DFT results

r2SCAN with HSE06 band edges predicts that nitrogen substituting for oxygen in cerium(IV) silicate (space group I41/amd) has a zero phonon line (hole capture at charge -1) of 2.00 eV, a relaxation energy (hole capture at charge -1) of 0.84 eV, a mean phonon energy (hole capture at charge -1) of 56 meV, a lower bound on the Huang Rhys factor (hole capture at charge -1) of 15.0, a classical barrier to nonradiative capture (hole capture at charge -1) of 0.40 eV and an emission peak if radiative (hole capture at charge -1) of 1.16 eV. r2SCAN+rVV10 with HSE06 band edges predicts that chlorine substituting for sulfur in CsCuS4 (space group P212121) (site 4a: 0.18 0.9 0.1) has a zero phonon line (electron capture at charge 0) of 1.45 eV, a relaxation energy (electron capture at charge 0) of 0.61 eV, an emission peak if radiative (electron capture at charge 0) of 0.85 eV and an emission width at 300 K (electron capture at charge 0) of 0.42 eV. r2SCAN+rVV10 with HSE06 band edges predicts that gallium substituting for germanium in MgGeTe2 (space group R-3m) (remark: further charges may be stable) has a zero phonon line (electron capture at charge 0) of 0.34 eV and a relaxation energy (electron capture at charge 0) of 0.16 eV. r2SCAN with HSE06 band edges predicts that niobium substituting for tin in cassiterite (tin dioxide) (remark: further charges may be stable) has a zero phonon line (hole capture at charge 0) of 2.58 eV, a relaxation energy (hole capture at charge 0) of 0.70 eV, a mean phonon energy (hole capture at charge 0) of 79 meV, a lower bound on the Huang Rhys factor (hole capture at charge 0) of 8.9 and an emission peak if radiative (hole capture at charge 0) of 1.88 eV. r2SCAN with HSE06 band edges gives V on W's site in RbLaW2O8 (space group C2/m) (site 4i at 0.3 0 0.07) a zero phonon line (electron capture at charge 0) of 4.05 eV, a relaxation energy (electron capture at charge 0) of 0.91 eV, a mean phonon energy (electron capture at charge 0) of 61 meV, a lower bound on the Huang Rhys factor (electron capture at charge 0) of 14.9, a classical barrier to nonradiative capture (electron capture at charge 0) of 2.72 eV and an emission peak if radiative (electron capture at charge 0) of 3.15 eV. r2SCAN with HSE06 band edges gives interstitial V in LaVO4 (space group P21/c) a zero phonon line (hole capture at charge +2) of 2.58 eV, a relaxation energy (hole capture at charge +2) of 0.93 eV, a mean phonon energy (hole capture at charge +2) of 60 meV, a lower bound on the Huang Rhys factor (hole capture at charge +2) of 15.6 and an emission peak if radiative (hole capture at charge +2) of 1.65 eV. r2SCAN with HSE06 band edges gives Li on Mg's site in MgCN2 (space group P63/mmc) (remark: further charges may be stable) a zero phonon line (electron capture at charge 0) of 3.96 eV, a relaxation energy (electron capture at charge 0) of 0.72 eV, a mean phonon energy (electron capture at charge 0) of 66 meV, a lower bound on the Huang Rhys factor (electron capture at charge 0) of 10.9, a classical barrier to nonradiative capture (electron capture at charge 0) of 3.65 eV and an emission peak if radiative (electron capture at charge 0) of 3.24 eV. r2SCAN with HSE06 band edges gives arsenic substituting for sulfur in Au3SbS3 (space group R3c) a zero phonon line (electron capture at charge 0) of 1.05 eV, a relaxation energy (electron capture at charge 0) of 0.24 eV, a mean phonon energy (electron capture at charge 0) of 14 meV, a lower bound on the Huang Rhys factor (electron capture at charge 0) of 16.5, a classical barrier to nonradiative capture (electron capture at charge 0) of 0.69 eV and an emission peak if radiative (electron capture at charge 0) of 0.81 eV.